## ZnSr$_2$P$_2$ [Ibam, no. 72], strontium on the zinc site (SrZn), growth conditions giving the lowest defect formation energy
r2SCAN+rVV10 with HSE06 band edges results
energy of defect formation with the Fermi level at the gap centre: 1.58 eV

## Sc$_2$CdSe$_4$ [Fd$\bar{3}$m, no. 227], missing scandium atom (VSc), growth conditions giving the lowest defect formation energy
r2SCAN+rVV10 with HSE06 band edges results
remark: further charges may be stable
energy of defect formation with the Fermi level at the gap centre: 2.73 eV

## SrZrF6 [Cmme], O on F's site, site 8m at 0 0.08 0.15, in the growth that favours it most
r2SCAN with HSE06 band edges results
energy of defect formation with the Fermi level at the gap centre: 1.19 eV

## low-temperature monoclinic barium bismuthate [P2$_1$/c, no. 14], fluorine-on-oxygen substitution (FO), 4e site at (0.31, 0.01, 0.24), most favorable growth conditions for the defect
r2SCAN with HSE06 band edges results
remark: further charges may be stable
energy of defect formation with the Fermi level at the gap centre: 0.71 eV

## Cd4TeSe2S [I-42m], V on Cd's site, in the growth that favours it most
r2SCAN+rVV10 with HSE06 band edges results
energy of defect formation with the Fermi level at the gap centre: 1.08 eV

## ordered MgTe$_{0.25}$Se$_{0.75}$ [R3m, no. 160], tellurium self-interstitial (Te$_\text{i}$), growth conditions giving the lowest defect formation energy
r2SCAN+rVV10 with HSE06 band edges results
remark: further charges may be stable
energy of defect formation with the Fermi level at the gap centre: 2.16 eV

## molybdite (molybdenum trioxide), nitrogen-on-oxygen substitution (NO), 4c position, (x, y, z) = (0.23, 0.25, 0.03), μ$_i$ fixed by equilibrium with the crystal's decomposition products
r2SCAN+rVV10 with HSE06 band edges results
remark: further charges may be stable
energy of defect formation with the Fermi level at the gap centre: 4.17 eV

## CuYBaSe$_3$ [Cmcm, no. 63], barium on the yttrium site (BaY), growth conditions giving the lowest defect formation energy
r2SCAN+rVV10 with HSE06 band edges results
energy of defect formation with the Fermi level at the gap centre: 1.00 eV

## black P [Cmce], N on P's site, in the growth that favours it most
r2SCAN+rVV10 with HSE06 band edges results
energy of defect formation with the Fermi level at the gap centre: 1.73 eV

## strontium gallate (SrGa$_2$O$_4$) [P2$_1$/c, no. 14], missing oxygen atom (VO), 4e site at (0.45, 0.14, 0.47), most favorable growth conditions for the defect
r2SCAN with HSE06 band edges results
remark: further charges may be stable
energy of defect formation with the Fermi level at the gap centre: 0.00 eV

## ordered AgAlTe$_{1.5}$S$_{0.5}$ [C2, no. 5], fluorine-on-sulfur substitution (FS), growth conditions giving the lowest defect formation energy
r2SCAN+rVV10 with HSE06 band edges results
energy of defect formation with the Fermi level at the gap centre: 1.92 eV

## YIn3S6 [P21/m], In on Y's site, in the growth that favours it most
r2SCAN with HSE06 band edges results
energy of defect formation with the Fermi level at the gap centre: 1.08 eV